Simulation summary

crystal; space group; functional; result
La1 Li1 S1 Te1; P3m1, No. 156; MACE-MPA-0 (machine-learned potential); "volume of the conventional unit cell 120.4 Å³; number of formula units Z 1; volume per atom 30.11 Å³"
β-manganese(II) sulfide; -; AM05; "volume of the conventional unit cell 155.2 Å³; number of atoms in the cell 8"
Bi4 Br3 I1 O4; Pm, No. 6; DFT-PBEsol; volume of the conventional unit cell (12 atoms) 268.0 Å³
ZnScNb2N5; Cmcm; DFT (r2SCAN); volume of the conventional unit cell (36 atoms) 395.3 Å³
As7 In8 P1; R3m, No. 160; PET-OMat-S (machine-learned potential); "volume of the conventional unit cell (hexagonal axes) 1405 Å³; number of formula units Z 3"
yttrium palladium borocarbide (YPd2B2C); I4/mmm, No. 139; DFT-PBE; "volume of the conventional unit cell 153.7 Å³; number of atoms in the cell 12"
Al1 Co3 Sc2; P63/mmc, No. 194; DFT (r2SCAN); "volume of the conventional unit cell 175.4 Å³; number of formula units Z 2"
C1 In1 Sc1 Ti2; P4/mmm, No. 123; PET-OMat-S (machine-learned potential); "volume of the conventional unit cell (Z = 1) 82.16 Å³; volume per atom 16.43 Å³"